When monoclinic Sn2Sb2O7 (P21/c) is calculated with PBE, the unit-cell volume (Z = 2) is 451.8 Å³.
We ran r2SCAN on triclinic NaTe (P-1) and found that its unit-cell volume is 142.5 Å³ and its number of atoms in the cell is 4.
When CoZn (P4/mmm) is calculated with r2SCAN, the unit-cell volume is 24.10 Å³ and the number of atoms in the cell is 2.
We ran PBEsol on orthorhombic TiGe (Cmcm) and found that its unit-cell volume (Z = 4) is 138.9 Å³.
We ran SevenNet-0 (machine-learned potential) on triclinic Cu3AgPb2Te6 (P1) and found that its unit-cell volume is 385.6 Å³ and its number of atoms in the cell is 12.
We ran PBEsol on cubic YbPdBi (F-43m) and found that its unit-cell volume is 293.5 Å³, its number of formula units Z is 4 and its volume per atom is 24.46 Å³.
We ran MACE-MPA-0 (machine-learned potential) on rhombohedral ordered Zn3Sb1.5As0.5 (R-3m) and found that its unit-cell volume (hexagonal axes, 30 atoms) is 747.4 Å³.
We ran r2SCAN on Hg4SSeTe2 (I-4) and found that its unit-cell volume is 504.4 Å³ and its number of formula units Z is 2.